DFT results

At the optPBE-vdW level, Be2ZnCdTe4 in Pm shows a cell volume per atom of 28 Å3/atom.
According to DFT-PBEsol, Cs6H4IBr in C2/m has a cell volume per atom of 37 Å3/atom.
According to DFT-r2SCAN, Rh2AuSn in Fm-3m has a cell volume per atom of 16 Å3/atom.
According to SevenNet-l3i5 (machine-learned potential), Cd3Zn4Te7 in Cm has a cell volume per atom of 32 Å3/atom.